First-principles data

According to RPA@r²SCAN, W2Nb2CN [P3m1] has a formation enthalpy of -0.33 eV per atom. At the r²SCAN level, ZnInGaSe4 [I-4] shows a powder SHG coefficient of 32.7 pm/V, a largest nonlinear optical coefficient d with fundamental and second harmonic polarised in the same direction of 44.7 pm/V and a Miller's delta of 0.157 pm/V. At the r²SCAN level, tetragonal LaIn2Ge [P4mm, No. 99] shows a formation enthalpy of -0.58 eV per atom. At the r²SCAN level, tetragonal Y2Ir3PdGe4 [P-4m2, No. 115] shows an atomic volume of 17.9 Å3/atom. At the HSE06 level, electrons trapped by the film itself in a-ZrO2 (arithmetic mean over sites) (remark: this method missed its lab check; a learned potential made the glass) shows an E_vert(-1→0) referenced to the valence band maximum of 3.44 eV, an E_c − E_vert(-1→0) of 1.76 eV, an E_vert(-2→-1) referenced to the valence band maximum of 3.80 eV and an E_c − E_vert(-2→-1) of 1.41 eV. At the r²SCAN+U level, tetragonal Rb3VOF5 [I4mm, No. 107] shows an E_hull of 8 meV per atom and a ρ_calc of 3.75 g/cm³. According to LDA, a two-dimensional (2D) nanosheet of monoclinic GaS [C2/m, No. 12] (3 layers thick) has a conduction-band effective mass of 0.26 mₑ. At the r²SCAN+rVV10 level, tetragonal La2AgBi [P4/mmm, No. 123] shows a μ_0M of 0.094 T and a spin polarization at the Fermi level of 7 %. At the r²SCAN+rVV10 level, tetragonal K3PdCl5 [P4/mbm, No. 127] shows an in-plane electron effective mass m*_ab of 19 mₑ and a m_e*[001] of 2.4 mₑ. At the r²SCAN level, monoclinic Ni3Pd2Se8 [C2/m, No. 12] shows a nearest-neighbour bond length d(Ni–Se) of 2.39 Å and a nearest-neighbour bond length d(Pd–Se) of 2.50 Å. According to r²SCAN+rVV10, ErMg (110)/SiGe (110) has a shortest interfacial contact distance of 2.73 Å and an interface dipole potential of -1.13 eV. According to GFN1-xTB (tight binding), tetragonal ordered Sn0.2Si0.8C [I-4m2, No. 119] has a conduction-band effective mass of 0.44 mₑ. At the r²SCAN+rVV10 level, tetragonal Ra3Ti2S7 [I4/mmm, No. 139] shows a DOS effective mass m_d* of the conduction band of 0.75 mₑ, a 300 K effective density of conduction-band states N_C of 1.6e+19 cm⁻³, an energy of the next conduction band above the lowest one of 0.01 eV, a valence-band hole effective mass of 0.83 mₑ, a hole density-of-states effective mass of 1.8 mₑ and a VB effective density of states at 300 K of 6e+19 cm⁻³. At the r²SCAN level, wolframite-type ScTaO4 [P2/c] shows an effective LO phonon energy ħω_LO of 85 meV. At the phonons at Γ and the response to a field (r²SCAN) level, half-Heusler ScRhTe shows a static relative permittivity supplied to AMSET of 20.3 and a ħω_po of 29 meV. At the r²SCAN level, orthorhombic Sr2SnSe3F2 [Pnma, No. 62] shows a single-crystal elastic constant C11 of 89.2 GPa, a single-crystal elastic constant C12 of 35.6 GPa, a single-crystal elastic constant C13 of 19.5 GPa, a single-crystal elastic constant C22 of 79.3 GPa, a single-crystal elastic constant C23 of 33.4 GPa and a single-crystal elastic constant C33 of 75.3 GPa. According to PBEsol, cubic ZrIrCuIn [F-43m, No. 216] has a single-crystal elastic constant C44 of 73.27 GPa, a ħω_p (directional average) of 4.168 eV, a direction-averaged ρλ of 11.82 10⁻¹⁶ Ω m², a Poisson's ratio (Voigt–Reuss–Hill average) of 0.388, a longitudinal wave velocity of the polycrystalline aggregate of 4.417 km/s and a transverse elastic wave velocity in the polycrystal of 1.893 km/s. At the r²SCAN level, Sr5LaAg6 [Immm] shows a N(E_F) of 0.77 per eV per atom. At the r²SCAN+U level, CrSn2O5 [P-1] shows a single-crystal elastic constant C11 of 235 GPa, a single-crystal elastic constant C12 of 158 GPa, a single-crystal elastic constant C13 of 92.5 GPa, a single-crystal elastic constant C22 of 240 GPa, a single-crystal elastic constant C23 of 121 GPa and a single-crystal elastic constant C33 of 229 GPa. According to r²SCAN, K4Hf5O12 [P-3m1] has an E_hull of 0.0 meV per atom, an atomisation energy per atom of 6.54 eV per atom, a ρ_calc of 6.85 g/cm³ and a ΔH_f (incl. SOC) of -3.234 eV per atom. At the r²SCAN+rVV10 level, tetragonal BaCa2SbP [P4mm, No. 99] (temperature: 600 K) shows a lattice thermal conductivity κ_L of 1.2 W/(m K), an isotopically pure lattice thermal conductivity of 1.2 W/(m K), a κ_L at 100 nm grain size of 0.99 W/(m K), a lattice thermal diffusivity α_L of 1.2 mm²/s, a C_V of 1.08 MJ/(m³ K) and a heat-capacity-weighted anharmonic linewidth-to-frequency ratio in percent of 5.1. According to r²SCAN+rVV10, KLuGeSe3 [P21/m] has a nearest-neighbour bond length d(Ge–Se) of 2.45 Å, a nearest-neighbour bond length d(Lu–Se) of 2.76 Å and a nearest-neighbour bond length d(K–Se) of 3.26 Å. According to r²SCAN+D4, Si2Te [Cmcm] has an elastic shear modulus of 21 GPa and a Young's modulus E of 52 GPa. According to PBEsol, a (11-20)-oriented surface of rhombohedral Cd2Hg3S2Te3 [R3m, No. 160] (d_slab = 8.8 Å) has a surface energy σ of 0.17 J/m^2. At the r²SCAN level, the (112) surface of SrMgGa3 [I-4m2] (ending in Ga over SrMgGa) shows a surface relaxation Δz of the outer Ga atoms (relative to the slab center, outward positive) of -0.14 Å. At the PBEsol level, rhombohedral Fe2Sb3 [R-3c, No. 167] (under biaxial strain of -0.75% in the (0001) plane) shows a strain along the (0001) plane normal of 0.840 %. According to HSE06, the (100) surface of In5N2PAs2 [Imm2] (7.8 Å film) has a computed band gap of 1.35 eV. According to HSE06 + spin-orbit coupling, electrons in SrGeSe2 [Pmc21] has a maximum PF/τ at 300 K of 2.8 ×10¹⁰ W/(m K² s), a maximum PF/τ at 600 K of 9.3 ×10¹⁰ W/(m K² s) and a maximum PF/τ at 900 K of 21 ×10¹⁰ W/(m K² s). According to r²SCAN+rVV10, monoclinic Co3IrTe8 [C2/m, No. 12] has a mean imaginary part of the interband dielectric function from 800 to 2500 nm of 24. At the r²SCAN level, Mg2RuIr5B2 [P4/mbm] shows a N(E_F) of 0.28 per eV per atom. At the r²SCAN+U level, Fe2TiO4 [C2/c] shows a Pugh's ductility index (B/G) of 3.32, a longitudinal sound velocity of 6.96 km/s, a transverse elastic wave velocity v_t of 3.23 km/s, an average acoustic velocity of 3.63 km/s, a Debye temperature θ_D of 483 K and a minimal lattice thermal conductivity (k_min) of 1.5 W/(m K). When Fe2TiO4 (spinel, Fd-3m) is measured, the longitudinal speed of sound is 5.68 km/s (polycrystal) and the transverse speed of sound is 2.33 km/s (polycrystal). According to PBEsol, a (100)-oriented surface of monoclinic CoCu4Al5 [C2/m, No. 12] (d_slab = 10.0 Å) (remark: doubtful) has a near-Fermi-level density of states (DOS, window half-width ≈ 0.2 eV) of 0.449 states/eV per atom.